Computed values

hexagonal BaAl2O4 (P63), Mg on Al's site, site 2b at 1/3 2/3 0.8 by r²SCAN with HSE06 band edges -> 0–0 transition energy for electron capture starting from charge state 0 4.21 eV, structural relaxation energy after a defect of charge 0 captures an electron 1.37 eV, ⟨ħω⟩ (e⁻ capture, initial q = 0) 58 meV, HR factor S, lower limit (e⁻ capture, charge state 0) 23.7, classical barrier for nonradiative electron capture in the 0 charge state 1.48 eV, PL peak position for radiative electron capture by the 0 charge state 2.84 eV
TlCu2BrCl2 (#11) by r²SCAN+rVV10 -> valence-band hole effective mass at an angle of 6° to c 3.5 m_e, hole effective mass along the b axis 8.5 m_e, effective mass of holes at 6° to the bc-plane normal 12 m_e